Calculated properties

We ran r²SCAN on Be4Pb2S3Se3 (P3m1) (constrained to the Hg2Be4S3Se3 lattice) and found that its computed minimum vertical band gap is 0.441 eV.

When YVO4 (I41/amd) is calculated with LDA, the computed minimum vertical band gap is 2.697 eV. Experiment gives it a band gap of 3.8 eV.